Computed values

When the K 2p3/2 core level of KAs4O6Br (P6/mmm) is calculated with HSE, the binding energy relative to the valence band maximum is 290.70 eV. We ran HSE on the C 1s core level of hexagonal Al$_{4}$SiC$_{4}$ and found that its binding energy relative to the valence band maximum is 280.84 eV. When the Bi 4f core level of Bi$_{2}$Fe$_{4}$O$_{9}$ (Pbam) (reference: bismuth, in space group 166) is calculated with r²SCAN, the binding energy relative to the valence band maximum is 157.62 eV, the core-level shift (CLS) is 0.62 eV, the initial-state term of the binding energy shift ΔE$_{B}$ is -0.54 eV and the relaxation contribution to the binding energy shift is 1.16 eV. We ran r²SCAN on the Y 3d core level of pyrochlore Y$_{2}$Ti$_{2}$O$_{7}$ (reference: yttrium, in space group 194) and found that its binding energy relative to the valence band maximum is 155.36 eV, its core-level shift (CLS) is -0.44 eV, its initial-state term of the binding energy shift ΔE$_{B}$ is -2.63 eV and its relaxation contribution to the binding energy shift is 2.20 eV. We ran r²SCAN on the O 1s core level of BiO2 (C2/c) (reference: IrO2, in space group 136) and found that its binding energy relative to the valence band maximum is 527.62 eV, its core-level shift (CLS) is -2.38 eV, its initial-state term of the binding energy shift ΔE$_{B}$ is -3.06 eV and its relaxation contribution to the binding energy shift is 0.69 eV. We ran r²SCAN on the Ca 2p core level of Ca2V2O7 (P-1) (reference: calcium, in space group 225) and found that its binding energy relative to the valence band maximum is 343.94 eV, its core-level shift (CLS) is -2.26 eV, its initial-state term of the binding energy shift ΔE$_{B}$ is -5.00 eV and its relaxation contribution to the binding energy shift is 2.74 eV. We ran HSE on the Si 2p3/2 core level of zinc-blende GeSi (F-43m) and found that its binding energy relative to the valence band maximum is 99.21 eV. When the Bi 4f7/2 core level of zavaritskite (BiOF) (P4/nmm) is calculated with HSE, the binding energy relative to the valence band maximum is 155.29 eV. We ran r²SCAN on the As 3d core level of Sr$_{3}$AlAs$_{3}$ (Cmce) (reference: arsenic, in space group 166) and found that its binding energy relative to the valence band maximum is 39.37 eV, its core-level shift (CLS) is -2.33 eV, its initial-state term of the binding energy shift ΔE$_{B}$ is -2.81 eV and its relaxation contribution to the binding energy shift is 0.48 eV. We ran r²SCAN on the O 1s core level of CsNaSnO$_{3}$ (Cmcm) (reference: IrO2, in space group 136) and found that its binding energy relative to the valence band maximum is 528.28 eV, its core-level shift (CLS) is -1.72 eV, its initial-state term of the binding energy shift ΔE$_{B}$ is -3.36 eV and its relaxation contribution to the binding energy shift is 1.64 eV. We ran HSE on the Hf 4f7/2 core level of ordered Hf$_{0.25}$Ti$_{0.75}$O$_{2}$ (P$\bar{1}$) and found that its binding energy relative to the valence band maximum is 13.26 eV. When the Se 3d5/2 core level of chalcopyrite CuBSe$_{2}$ is calculated with HSE, the binding energy relative to the valence band maximum is 54.04 eV.